Simulation summary

formula; space group; case; method; remark; result
AlGa3P3N; R3m; -; r²SCAN; -; m_h* (harmonic average over directions) 0.267 m₀
SnCSi2O8; Immm; -; PBEsol; -; m_h* (harmonic average over directions) 1.676 m₀
Hf2ZrTiO8; C222; +3.6% equibiaxial strain in (001), other strain components zero; r2SCAN+D3(BJ); doubtful; m_h* (harmonic average over directions) 2.364 m₀
beta-MgCl2; P-3m1; -; r2SCAN+D3(BJ); -; m_h* (harmonic average over directions) 1.319 m₀
wurtzite AlN; P63mc; at p = 4.5 GPa; PBE+D3(BJ); -; m_h* (harmonic average over directions) 0.678 m₀
W3S5Se; -; sheet; GFN1-xTB (tight binding); -; m_h* (harmonic average over directions) 0.704 m₀
InOBr; Pmmn; -; LDA; doubtful; m_h* (harmonic average over directions) 1.876 m₀
zinc-blende AlAs; -; under uniaxial strain of -1.5% in the [111] direction; PBEsol; -; "m_h* (harmonic average over directions) 0.236 m₀; energy relative to the unstrained structure 2.052 meV atom⁻¹; uniaxial stress (tension positive) -1.872 GPa"
cooperite (PtS); -; under uniaxial strain of -1.5% in the [001] direction; revTPSS; doubtful; m_h* (harmonic average over directions) 0.368 m₀
CsO3Cl; R3m; constrained to the RbO3Cl lattice; PBEsol; -; m_h* (harmonic average over directions) 1.846 m₀
Mg4SnPbO8; F-43m; -; LDA; doubtful; m_h* (harmonic average over directions) 0.701 m₀
GaAl2BN4; Pmm2; at p = 2 GPa; rev-vdW-DF2; -; m_h* (harmonic average over directions) 1.504 m₀